Computed values

| Formula | Space group | Theory | Result |
|---|---|---|---|
| LaYMo2B2N2 | P4mm | revTPSS | unit cell volume 110.4 Å³; number of formula units Z 1 |
| Ag3Co3TiO8 | P2/m | r2SCAN+U+rVV10 | unit cell volume 330.3 Å³; number of formula units Z 2; volume per atom 11.01 Å³ |
| Na2Ga2GeS6 | Fdd2 | MS2 | unit-cell volume (88 atoms) 2082 Å³; volume per atom 23.66 Å³ |
| K2AgIn3Se6 | C2/c | hybrid DFT (HSE06) | volume of the conventional unit cell 2987 Å³; number of formula units Z 8 |
| zirconium silicon telluride (ZrSiTe) | P4/nmm | DFT (LDA) | unit cell volume 125.0 Å³; number of atoms in the cell 6 |
| bismuth orthoborate (BiBO3) | R3 | r2SCAN+rVV10 | unit-cell volume (hexagonal axes, Z = 3) 195.9 Å³; volume per atom 13.06 Å³ |
| RbAsF6 | R-3 | DFT-PBEsol | cell volume V (hexagonal axes) 401.0 Å³; number of formula units Z 3; volume per atom 16.71 Å³ |
| CaAlNO | Pca2_1 | hybrid DFT (HSE06) | cell volume (Z = 4) 210.9 Å³; volume per atom 13.18 Å³ |
| CGe2Si2 | Imm2 | DFT (r2SCAN) | unit cell volume (Z = 4) 336.6 Å³ |
| BiB2O3F3 | P1 | DFT (r2SCAN) | volume of the conventional unit cell (Z = 1) 104.0 Å³ |
| LaCu2Ga3 | P6/mmm | DFT (LDA) | volume of the unit cell 99.27 Å³; number of formula units Z 1 |
| ordered Mg0.125Zn0.875S | I-42m | DFT-PBEsol | unit cell volume (32 atoms) 628.0 Å³ |
| Ni2Be2P | I4mm | DFT (r2SCAN) | cell volume V (Z = 2) 96.40 Å³ |
| Sr2ZrGeO6 | Fm-3m | rigid-ion Morse (force field) | cell volume V (40 atoms) 506.1 Å³ |
| ScSe | P63/mmc | hybrid DFT (HSE06) | cell volume 81.63 Å³; number of formula units Z 2 |
| MgHg4O5 | R3m | SevenNet-l3i5+D3(BJ) (machine-learned potential) | cell volume (hexagonal axes) 502.8 Å³; number of formula units Z 3 |